Simulation summary

At the rVV10 level, rhombohedral graphite (C) shows a cell volume (hexagonal axes, 6 atoms) of 53.27 Å³.
At the HSE06 level, AuInS2 (R-3m) shows a unit cell volume (hexagonal axes, 12 atoms) of 287.4 Å³.
At the MACE-MPA-0 (machine-learned potential) level, TiAgCuAl (P4mm) shows a unit cell volume of 61.16 Å³, a number of atoms in the cell of 4 and a volume per atom of 15.29 Å³.
According to LDA, rock-salt TlCl has a volume of the unit cell (Z = 4) of 241.7 Å³.
According to r2SCAN, NaPO2F2 (P-1) has a unit-cell volume (Z = 4) of 344.4 Å³.
At the r2SCAN level, pyrochlore Pt2In2O7 shows a unit cell volume of 997.9 Å³ and a number of atoms in the cell of 88.
At the MS-PBEl level, Ba2Pt3HgSn4 (P-4m2) shows a unit cell volume of 249.3 Å³ and a number of formula units Z of 1.
At the PBEsol level, Li4Ba2Cd4SiGe3 (Cm) shows a cell volume (28 atoms) of 613.0 Å³.
According to SevenNet-l3i5 (machine-learned potential), Cu2CoAl3 (P4/mmm) (remark: doubtful: it relaxed to a cell whose proportions differ from the given one's by over 8%) has a unit cell volume (6 atoms) of 78.09 Å³ and a volume per atom of 13.02 Å³.
At the HSE12s level, Hf5Zn4Al (P4/mmm) shows a cell volume (10 atoms) of 182.8 Å³.
According to r2SCAN, Mg3AlHfTi3N8 (R-3m) has a unit cell volume (hexagonal axes) of 471.8 Å³, a number of atoms in the cell of 48 and a volume per atom of 9.830 Å³.
At the HSE06 level, Al4AsSb3 (I-42m) shows a cell volume V (16 atoms) of 441.6 Å³.
At the PET-OMAD-S (machine-learned potential) level, Ti2TaSi6 (C222) shows a conventional cell volume of 251.6 Å³ and a number of formula units Z of 2.
At the HSE06 level, La2Au3Si (Pmm2) shows a unit cell volume (Z = 1) of 142.9 Å³ and a volume per atom of 23.81 Å³.
At the PBEsol level, NaAgYInI6 (R3) shows a conventional cell volume (hexagonal axes) of 1137 Å³ and a number of atoms in the cell of 30.
At the r2SCAN level, Ta3Pd2 (I4/mmm) shows a unit cell volume of 166.9 Å³ and a number of atoms in the cell of 10.
At the SCAN level, Hf3ZrC (Pm-3m) shows a unit-cell volume of 93.92 Å³ and a number of formula units Z of 1.
According to PBE, CdSnO3 (C2/m) has a cell volume of 289.2 Å³ and a number of atoms in the cell of 20.
According to SevenNet-0 (machine-learned potential), Pb4Hf3ZrO12 (I4mm) has a unit cell volume of 588.6 Å³, a number of formula units Z of 2 and a volume per atom of 14.71 Å³.
At the rVV10 level, PtSe2O8 (C2/m) (remark: doubtful: it relaxed to a cell whose proportions differ from the given one's by over 8%) shows a unit-cell volume of 315.7 Å³ and a number of formula units Z of 2.
At the r2SCAN level, K2NiF4-type Sr2VO4 shows a unit-cell volume (14 atoms) of 182.9 Å³.
According to PBEsol, WRuN2 (Cc) has a unit cell volume of 331.6 Å³, a number of formula units Z of 8 and a volume per atom of 10.36 Å³.
At the r2SCAN level, VRh2Ga (P4/mmm) shows a unit cell volume of 53.88 Å³ and a number of formula units Z of 1.
According to MACE-MPA-0 (machine-learned potential), NiPd3InBi (P3m1) has a volume of the conventional unit cell (Z = 1) of 104.5 Å³ and a volume per atom of 17.42 Å³.
According to r2SCAN+U, Na2MnTeO6 (R3) has a cell volume (hexagonal axes) of 359.1 Å³, a number of formula units Z of 3 and a volume per atom of 11.97 Å³.
At the r2SCAN level, AcRhSi3 (I4mm) shows a unit cell volume (10 atoms) of 189.1 Å³.
At the r2SCAN level, NiRh2Al3 (P4/mmm) shows a volume of the conventional unit cell of 76.50 Å³ and a number of formula units Z of 1.
At the optB88-vdW level, Co4NiSi10 (C2/m) shows a cell volume V of 395.3 Å³ and a number of atoms in the cell of 30.
At the r2SCAN+D4 level, InGaZnO4 (Imma) shows a cell volume of 319.6 Å³, a number of atoms in the cell of 28 and a volume per atom of 11.41 Å³.
At the r2SCAN+rVV10 level, RbAuBi2 (P2/m) shows a cell volume V (Z = 1) of 138.3 Å³.
According to r2SCAN, Hf2ZrTiN4 (Pmmm) has a cell volume of 89.58 Å³ and a number of atoms in the cell of 8.
According to r2SCAN+U, Fr2BiCu3F11 (Cm) has a volume of the conventional unit cell (Z = 2) of 597.0 Å³ and a volume per atom of 17.56 Å³.